DFT results

Within r²SCAN, Sc2SnAs (space group #63) is found to have a scandium 3d density of states at the Fermi energy per eV per scandium atom of 0.54, a tin 5s density of states at the Fermi energy per eV per tin atom of 0.006, a tin 5p density of states at the Fermi energy per eV per tin atom of 0.30, an arsenic 4s density of states at the Fermi energy per eV per arsenic atom of 0.00 and an arsenic 4p density of states at the Fermi energy per eV per arsenic atom of 0.038.

YScSb (space group I4/mmm) was studied in r²SCAN+rVV10, where its yttrium 4d density of states at the Fermi energy per eV per yttrium atom equals 1.16, its scandium 3d density of states at the Fermi energy per eV per scandium atom equals 1.10, its antimony 5s density of states at the Fermi energy per eV per antimony atom equals 0.007 and its antimony 5p density of states at the Fermi energy per eV per antimony atom equals 0.063.

Within r²SCAN, BaZnIn2Al (space group #119) is found to have a barium 5d density of states at the Fermi energy per eV per barium atom of 0.38, a zinc 3d density of states at the Fermi energy per eV per zinc atom of 0.010, an indium 5s density of states at the Fermi energy per eV per indium atom of 0.025, an indium 5p density of states at the Fermi energy per eV per indium atom of 0.44 and an aluminum 3p density of states at the Fermi energy per eV per aluminum atom of 0.25.

Within r²SCAN, HfTi4Fe5 (space group #123) is found to have a hafnium 5d density of states at the Fermi energy per eV per hafnium atom of 0.16, a titanium 3d density of states at the Fermi energy per eV per titanium atom of 0.16 and an iron 3d density of states at the Fermi energy per eV per iron atom of 0.12.